Simulation summary

We ran vdW-DF3-opt2 on monoclinic TaS₃ [P2₁/m] and found that its conventional cell volume is 443.5 Å³ and its number of formula units Z is 6.

When Ca2Lu2S5 [Cm] is calculated with r2SCAN+rVV10, the conventional cell volume (Z = 4) is 817.2 Å³ and the volume per atom is 22.70 Å³.

We ran DFT (PBEsol) on LaLi2InO4 [P-3m1] and found that its conventional cell volume is 124.9 Å³, its number of formula units Z is 1 and its volume per atom is 15.62 Å³.

When PtCo₃ [Pm3̄m] is calculated with DFT-LDA, the conventional cell volume (Z = 1) is 45.47 Å³.

When MgPtZn [Cmcm] is calculated with r2SCAN meta-GGA, the conventional cell volume (12 atoms) is 187.3 Å³ and the volume per atom is 15.61 Å³.

When SrPdTeO₆ [P312] is calculated with r2SCAN meta-GGA, the conventional cell volume (Z = 1) is 126.7 Å³ and the volume per atom is 14.08 Å³.

We ran r2SCAN+rVV10 on Cs3SmP2S8 [P21/c] and found that its conventional cell volume is 1588 Å³ and its number of formula units Z is 4.

We ran SevenNet-l3i5 (machine-learned potential) on SnSb3 [R-3m] and found that its conventional cell volume (hexagonal axes, 24 atoms) is 761.5 Å³ and its volume per atom is 31.73 Å³.

When CdGe₂SnO₅ [P3m1] is calculated with rev-vdW-DF2, the conventional cell volume (Z = 1) is 133.2 Å³ and the volume per atom is 14.80 Å³.

We ran DFT (PBEsol) on rock-salt TiN [Fm-3m] and found that its conventional cell volume is 74.43 Å³ and its number of atoms in the cell is 8.

We ran DFT-LDA on MnSe [P6₃/mmc] (remark: not the ground state) and found that its conventional cell volume is 61.64 Å³ and its number of atoms in the cell is 4.

When OsIrSe4 [P2/m] is calculated with rVV10, the conventional cell volume is 127.3 Å³ and the number of atoms in the cell is 6.

When 1T-HfSe₂ is calculated with rev-vdW-DF2, the conventional cell volume is 74.48 Å³, the number of formula units Z is 1 and the volume per atom is 24.83 Å³.

We ran vdW-DF2 on chalcopyrite CdSnAs₂ and found that its conventional cell volume is 516.3 Å³, its number of formula units Z is 4 and its volume per atom is 32.27 Å³.

When LiSbS [P21/m] is calculated with PET-OMAD-S (machine-learned potential), the conventional cell volume is 136.5 Å³ and the number of atoms in the cell is 6.

We ran r2SCAN meta-GGA on Ag₂Ge₄Sb₅As [Cm] and found that its conventional cell volume is 692.8 Å³ and its number of formula units Z is 2.

We ran SevenNet-l3i5 (machine-learned potential) on SiC₃O₈ [C2] and found that its conventional cell volume is 218.7 Å³ and its number of atoms in the cell is 24.

We ran EAM (force field) on Fe₂Co₅Ni [I4/mmm] and found that its conventional cell volume (16 atoms) is 179.7 Å³.

When NiAs-type CuSn is calculated with PET-MAD-S 1.6 (machine-learned potential), the conventional cell volume (4 atoms) is 74.74 Å³ and the volume per atom is 18.68 Å³.

When Ti₁₀AuSb₅ [I422] is calculated with r2SCAN meta-GGA, the conventional cell volume (Z = 2) is 585.9 Å³.

We ran revPBE on CrBr3 [R-3] (remark: it relaxed far from the starting structure) and found that its conventional cell volume (hexagonal axes, Z = 6) is 953.3 Å³.

We ran r2SCAN meta-GGA on rock-salt LaSb and found that its conventional cell volume (Z = 4) is 282.7 Å³ and its volume per atom is 35.34 Å³.

We ran PET-OMat-S (machine-learned potential) on B20 MnSi [P2₁3] and found that its conventional cell volume is 92.45 Å³ and its number of formula units Z is 4.

We ran MACE-MPA-0+D3(BJ) (machine-learned potential) on GaAl₃O₆ [Cm] and found that its conventional cell volume is 190.3 Å³ and its number of formula units Z is 2.

We ran r2SCAN+rVV10 on Mg₅Zn₃Ta₄O₁₈ [P3] and found that its conventional cell volume is 321.9 Å³ and its number of formula units Z is 1.

We ran DFT (PBE) on Cd₃B₂Sn₃C₂ [P6̄m2] and found that its conventional cell volume is 183.6 Å³ and its number of formula units Z is 1.

We ran r2SCAN meta-GGA on LaLuSb2 [P4/mmm] and found that its conventional cell volume (Z = 1) is 127.7 Å³.

We ran DFT (PBEsol) on Cs₂AuCuSe₂ [C2/m] and found that its conventional cell volume (Z = 2) is 442.1 Å³.

We ran r2SCAN+rVV10 on GaTeF [Pm] and found that its conventional cell volume is 136.5 Å³, its number of formula units Z is 2 and its volume per atom is 22.75 Å³.

We ran r2SCAN+rVV10 on C₂₁H₁₅FO [C2] and found that its conventional cell volume is 1465 Å³ and its number of atoms in the cell is 152.

We ran r2SCAN+SOC on La₅YAu₄In₂ [I4mm] and found that its conventional cell volume is 657.6 Å³ and its number of formula units Z is 2.

We ran vdW-DF-cx on NaLiNbO₂ [P3m1] and found that its conventional cell volume is 63.70 Å³, its number of formula units Z is 1 and its volume per atom is 12.74 Å³.